At the DFT-LDA level, NbCoO$_{3}$ (space group R-3) (remark: not the ground state) shows a magnetic moment of 2.00 μB/formula unit.
At the r2SCAN meta-GGA level, triiron boride (Fe$_{3}$B) (space group Pnma) shows a total spin moment of 7.19 μB/formula unit.
According to r2SCAN meta-GGA, LiBaAuSbAs (space group P4/nmm) has a net magnetic moment of 0.00 μB/formula unit.
According to LDA (VWN), 2H-vanadium(IV) telluride (remark: other calculations of this phase find no net moment) has a net moment of 0.79 μB/formula unit.
According to DFT (PBEsol), Mn5Cu3 (space group I4/mmm) (remark: not the ground state; doubtful) has a net magnetic moment per formula unit of 7.09 μB.
At the optB86b-vdW level, Pb2(BF4)IF2 (space group Cmm2) shows a total spin moment of 0.00 μB/formula unit.
According to r2SCAN meta-GGA, Nb$_{5}$ZrC$_{4}$ (space group C2/m) has a net moment of 0.00 μB/formula unit.
At the r2SCAN meta-GGA level, Th5As4Te (space group C2/m) shows a magnetic moment per formula unit of 0.00 μB.
According to DFT-LDA, Os$_{5}$Re$_{4}$B (space group P-6m2) has a total spin moment of 0.00 μB/formula unit.
According to r2SCAN meta-GGA, GdYbLi$_{2}$F$_{8}$ (space group I-4) (remark: 4f moments left out; another spin order may be lower) has a net moment per formula unit of 7.00 μB.
According to r2SCAN+U, V$_{2}$MgO$_{4}$ (space group Imma) has a total magnetic moment of 0.00 μB per formula unit.
At the r2SCAN meta-GGA level, PtNi$_{5}$Co$_{2}$ (space group Immm) shows a magnetic moment of 7.73 μB per formula unit.
At the HSE06+D3 level, thiospinel V$_{2}$CuS$_{4}$ shows a total magnetic moment per formula unit of 3.05 μB.
At the r2SCAN meta-GGA level, InCoMn (space group I4mm) (remark: another spin order may be lower) shows a magnetic moment of 5.17 μB per formula unit.
According to r2SCAN+rVV10, Rh3TlBi2 (space group P6/mmm) has a net magnetic moment per formula unit of 0.00 μB.
According to r2SCAN meta-GGA, Ni3Fe (space group R-3m) has a total magnetic moment of 5.03 μB per formula unit.